Simulation summary

According to r²SCAN, Au3 Fe4 Pt9 (Pm-3m) has a magnetic energy difference ΔE = E_other − E_FM (lowest-energy other order) of -91 meV per magnetic atom. According to r²SCAN, F6 Ni2 Sr1 (I-42m) has a magnetic energy difference ΔE = E_other − E_FM (lowest-energy other order) of -101 meV per magnetic atom. According to r2SCAN+U, Fe1 O5 Si1 V1 (C2/c) has a magnetic energy difference ΔE = E_other − E_FM (lowest-energy other order) of -136.6 meV per magnetic atom. According to r²SCAN, Mn1 P1 (P63/mmc) has a magnetic energy difference ΔE = E_other − E_FM (lowest-energy other order) of -37 meV per magnetic atom. According to r²SCAN, NpF4 (I422) has a magnetic energy difference ΔE = E_other − E_FM (lowest-energy other order) of 4 meV per magnetic atom. According to r2SCAN+U, Co1 F6 Ni1 (P-1) has a magnetic energy difference ΔE = E_other − E_FM (lowest-energy other order) of -51 meV per magnetic atom. At the r²SCAN level, H2 Ni1 O3 Sr3 (P4/mmm) shows a magnetic energy difference ΔE = E_other − E_FM (lowest-energy other order) of -270 meV per magnetic atom.